First-principles data

orthorhombic MgLa2TeSe3 [Pnma]
functional: r2SCAN
volume of the unit cell: 931.8 Å³
number of atoms in the cell: 28

YIrP2 [I-4m2]
functional: optB88-vdW
volume of the unit cell (8 atoms): 147.7 Å³

zinc-blende AlP [F-43m]
functional: r2SCAN
cell volume (8 atoms): 163.9 Å³

cubic HgCd3Te4 [Pm-3m]
functional: rMS-RPBEl
volume of the unit cell (8 atoms): 224.7 Å³

CdZnSeTe [Cc]
functional: PBEsol
volume of the unit cell: 446.1 Å³
number of formula units Z: 4
volume per atom: 27.88 Å³

monoclinic In2Ge2ScGaS6 [C2]
functional: PBEsol
unit cell volume (Z = 2): 495.8 Å³

orthorhombic Pt2CaSrGe6 [Amm2]
functional: HISS
unit cell volume: 398.7 Å³
number of formula units Z: 2
volume per atom: 19.93 Å³

cubic Bi3Sr4 [I-43d]
functional: PET-MAD-S 1.6 (machine-learned potential)
volume of the unit cell (Z = 4): 1045 Å³

tetragonal Zn3Ni4Co [P4/mmm]
functional: r2SCAN
conventional cell volume (Z = 1): 90.88 Å³

ScSbTe3 [R3m]
functional: LDA
volume of the unit cell (hexagonal axes): 442.9 Å³
number of atoms in the cell: 15

MgIr2Pt2Zn3 [P4/mmm]
functional: r2SCAN
cell volume V: 112.6 Å³
number of atoms in the cell: 8

Ba3Zr2O7 [I4/mmm]
functional: PBEsol
unit cell volume: 378.4 Å³
number of formula units Z: 2

cubic Rh4MnMgO8 [F-43m]
functional: PBE
conventional cell volume (56 atoms): 646.3 Å³

orthorhombic MoCrNb [Imma]
functional: OFR2
unit-cell volume: 182.4 Å³
number of atoms in the cell: 12
volume per atom: 15.20 Å³

rhombohedral PdCoGeSi3 [R3m]
functional: HSE12+SOC
volume of the conventional unit cell (hexagonal axes): 258.4 Å³
number of formula units Z: 3

tetragonal Ir3Si [I4/mcm]
functional: PBEsol
conventional cell volume (Z = 4): 218.0 Å³
volume per atom: 13.62 Å³

rhombohedral HfBi2CaO6 [R3]
functional: BEEF-vdW
volume of the conventional unit cell (hexagonal axes): 464.0 Å³
number of atoms in the cell: 30

orthorhombic AlGa2N3 [Imm2]
functional: r²SCAN+D4
conventional cell volume (12 atoms): 131.6 Å³

cubic FeWTa2 [Fm-3m]
functional: r2SCAN
unit cell volume: 250.2 Å³
number of formula units Z: 4

rhombohedral ScSbSTe2 [R3m]
functional: LDA
volume of the unit cell (hexagonal axes, 15 atoms): 391.6 Å³

hexagonal close-packed Mg
functional: EAM (force field)
unit cell volume (2 atoms): 45.88 Å³
volume per atom: 22.94 Å³

orthorhombic CrK2OF5 [Cmcm]
functional: r²SCAN+U
cell volume V (Z = 4): 540.0 Å³
volume per atom: 15.00 Å³

triclinic Sc3O5 [P1]
functional: r2SCAN
unit cell volume: 964.8 Å³
number of atoms in the cell: 80

dwornikite (NiSO4·H2O)
functional: LDA
cell volume: 319.7 Å³
number of atoms in the cell: 36

orthorhombic B2NSb [Cmm2]
functional: PBE+D3(BJ)
unit cell volume (8 atoms): 118.4 Å³

GeSi4C4Sn [Cm]
functional: r2SCAN
unit cell volume: 260.5 Å³
number of atoms in the cell: 20

tetragonal AlGaRu2 [P4/mmm]
functional: PBEsol
cell volume: 53.08 Å³
number of formula units Z: 1
volume per atom: 13.27 Å³

hexagonal CrRbI3 [P63/mmc]
functional: PBE
volume of the unit cell (Z = 2): 394.2 Å³

tetragonal InRuSc2 [P4/mmm]
functional: PBEsol
unit cell volume (4 atoms): 75.35 Å³

Co6Pt2FeNi [Amm2]
functional: PET-OMat-S (machine-learned potential)
unit cell volume: 241.1 Å³
number of formula units Z: 2
volume per atom: 12.05 Å³

Cs3AuGe4 [Pmmn]
functional: r²SCAN+rVV10
unit cell volume: 568.2 Å³
number of atoms in the cell: 16

monoclinic Ni2Co2GeSi3 [Pm]
functional: PBE
cell volume V: 99.19 Å³
number of formula units Z: 1